Computed values

| Formula | Symmetry | Theory | Result |
|---|---|---|---|
| CsVP2S7 | C2 | r2SCAN meta-GGA | net magnetic moment 0.00 μB per formula unit |
| tetragonal CoCr4O10 | P42/mnm | r2SCAN+U | net magnetic moment 7.00 μB per formula unit |
| monoclinic NiGe2S2 | P21/c | r2SCAN meta-GGA | total magnetic moment 0.00 μB/formula unit |
| rhombohedral Ni3UO6 | R-3 | r2SCAN+rVV10 | net moment per formula unit 0.00 μB |